Calculated properties

Pt3Hf2Sc [Pmmn, No. 59] / DFT (r2SCAN) / interband imaginary permittivity ε″ at 0.5 eV 79 / interband imaginary permittivity ε″ at 0.75 eV 50 / interband imaginary permittivity ε″ at 1 eV 31 / interband imaginary permittivity ε″ at 1.25 eV 20 / interband imaginary permittivity ε″ at 1.5 eV 13 / interband imaginary permittivity ε″ at 2 eV 11
SnNi2Mg2 [Immm, No. 71] / DFT (r2SCAN) / interband imaginary permittivity ε″ at 3 eV 17 / interband imaginary permittivity ε″ at 5 eV 6.5
In5P3Te3 [Pmm2, No. 25] / r²SCAN+rVV10 / interband imaginary permittivity ε″ at 3 eV 9.5 / interband imaginary permittivity ε″ at 5 eV 12
Y3As2Se [Immm, No. 71] / DFT (r2SCAN) / interband imaginary permittivity ε″ at 3 eV 8.0 / interband imaginary permittivity ε″ at 5 eV 8.9